First-principles data

GGA-PBEsol predicts that CdO (space group Fm-3m) has a volume of the unit cell of 104.1 Å³ and a number of atoms in the cell of 8. r²SCAN predicts that MgCd2Te2Se (space group P1) has a unit-cell volume (Z = 2) of 388.2 Å³ and a volume per atom of 32.35 Å³. r²SCAN+rVV10 predicts that Rh7Ga (space group Fm-3m) has a unit cell volume of 434.6 Å³ and a number of atoms in the cell of 32. GGA-PBEsol predicts that MgZn3Se4 (space group P-4m2) has a unit cell volume of 186.1 Å³ and a number of formula units Z of 1. TM predicts that SrAuO2 (space group R-3m) has a cell volume V (hexagonal axes, 12 atoms) of 238.2 Å³. HSE06+D3 predicts that ScSb3Te6 (space group R-3m) has a unit-cell volume (hexagonal axes) of 1794 Å³ and a number of formula units Z of 6. r²SCAN gives BaSrBiTaO6 (space group R3) a cell volume (hexagonal axes, 30 atoms) of 461.2 Å³ and a volume per atom of 15.37 Å³. OFR2 gives AgAsSe2 (space group R-3m) a cell volume V (hexagonal axes) of 249.5 Å³, a number of formula units Z of 3 and a volume per atom of 20.79 Å³. MACE-MPA-0 (machine-learned potential) gives MnPd3Cu4 (space group Immm) a cell volume V (Z = 2) of 218.7 Å³ and a volume per atom of 13.67 Å³. PET-OMAD-S (machine-learned potential) predicts that SiGe (space group P3m1) has a unit cell volume of 170.0 Å³ and a number of formula units Z of 4. HSE gives NaScAg2Cl6 (space group R3) a conventional cell volume (hexagonal axes) of 738.7 Å³ and a number of atoms in the cell of 30. r²SCAN+rVV10 gives Ga2TeSe2 (space group Cc) a unit cell volume of 540.2 Å³ and a number of formula units Z of 4. r²SCAN predicts that YMg16Al12 (space group I-43m) has a conventional cell volume of 1144 Å³ and a number of atoms in the cell of 58. GGA-PBEsol gives Li2CdSiSe4 (space group I-42m) a conventional cell volume of 374.2 Å³ and a number of formula units Z of 2. MACE-MPA-0 (machine-learned potential) gives Zr5TiV2C4N4 (space group P2/m) a cell volume V of 181.2 Å³ and a number of formula units Z of 1. GGA-PBEsol gives Rb6Na2Au4BiSb3 (space group Cm) a unit cell volume of 1089 Å³ and a number of atoms in the cell of 32.